VNiRhZn (P4mm, tetragonal)
functional: r2SCAN
mean V spin magnetic moment including the spin polarization it induces: 2.02 μB

Nb2Co2Al (P4/mbm)
functional: r2SCAN
mean Co spin magnetic moment including the spin polarization it induces: 0.70 μB

Hf₃MnRu₂ (P4/mmm, tetragonal)
functional: r2SCAN
mean Mn spin magnetic moment including the spin polarization it induces: 1.47 μB

Ag₃Cd₄F₁₂ (Im3̄, cubic)
functional: r2SCAN
mean Ag spin magnetic moment including the spin polarization it induces: 0.33 μB